Calculated properties

MoAl3 intermetallic (C2/m, No. 12), at a temperature of 300 K; r2SCAN (remark: metallic, and in good metals electrons carry most of the heat; the lattice part leaves out scattering by electrons, so may be too high); lattice component of thermal conductivity (κ_l) 11 W/m·K; isotopically pure κ_ph 12 W/m·K; lattice thermal conductivity of a polycrystal with 100 nm grains 7.7 W/m·K; lattice thermal diffusivity 4.8 mm²/s; constant-volume heat capacity 2.39 MJ/(m³ K); heat-capacity-weighted anharmonic linewidth (% of frequency) 0.67
barium tin vanadium oxide (BaSnV2O8) (P-3, No. 147), at a temperature of 300 K; r2SCAN; lattice component of thermal conductivity (κ_l) 1.2 W/m·K; isotopically pure κ_ph 1.2 W/m·K; lattice thermal conductivity of a polycrystal with 100 nm grains 1.2 W/m·K; lattice thermal diffusivity 0.62 mm²/s; constant-volume heat capacity 1.98 MJ/(m³ K)
strontium chromium nitride (Sr2CrN3) (P-1, No. 2), at a temperature of 300 K; r2SCAN; phononic part of the thermal conductivity for heat flow along the crystallographic a axis 3.3 W/m·K; κ_ph ∥ b 4.4 W/m·K; c-axis lattice thermal conductivity 4.8 W/m·K
SrMnPF (P4/nmm, No. 129), at a temperature of 300 K; r2SCAN; phononic part of the thermal conductivity for heat flow along the crystallographic a axis 10 W/m·K; κ_ph ∥ b 10 W/m·K; c-axis lattice thermal conductivity 5.2 W/m·K
calcium bismuth telluride (Ca3BiTe) (Cmce, No. 64), at a temperature of 300 K; r²SCAN+rVV10; lattice component of thermal conductivity (κ_l) 1.2 W/m·K; isotopically pure κ_ph 1.2 W/m·K; lattice thermal conductivity of a polycrystal with 100 nm grains 0.86 W/m·K; lattice thermal diffusivity 0.95 mm²/s; constant-volume heat capacity 1.23 MJ/(m³ K); heat-capacity-weighted anharmonic linewidth (% of frequency) 2.6
ordered Ge0.5Si0.5As0.5P0.5 (P3m1, No. 156), at a temperature of 300 K; r²SCAN+rVV10; lattice component of thermal conductivity (κ_l) 43 W/m·K; isotopically pure κ_ph 46 W/m·K; lattice thermal conductivity of a polycrystal with 100 nm grains 16 W/m·K; lattice thermal diffusivity 27 mm²/s; constant-volume heat capacity 1.61 MJ/(m³ K); heat-capacity-weighted anharmonic linewidth (% of frequency) 0.38
barium platinum zirconium oxide (Ba3Pt2ZrO9) (P63/mmc, No. 194), at a temperature of 300 K; r2SCAN; lattice component of thermal conductivity (κ_l) 3.4 W/m·K; isotopically pure κ_ph 3.5 W/m·K; lattice thermal conductivity of a polycrystal with 100 nm grains 2.8 W/m·K; lattice thermal diffusivity 1.5 mm²/s; constant-volume heat capacity 2.34 MJ/(m³ K); heat-capacity-weighted anharmonic linewidth (% of frequency) 1.9
Mg7NiO8 (P4/mmm), at 300 K; r²SCAN+U; lattice component of thermal conductivity (κ_l) 35 W/m·K; isotopically pure κ_ph 37 W/m·K; lattice thermal conductivity of a polycrystal with 100 nm grains 15 W/m·K; lattice thermal diffusivity 11 mm²/s; constant-volume heat capacity 3.33 MJ/(m³ K); heat-capacity-weighted anharmonic linewidth (% of frequency) 0.79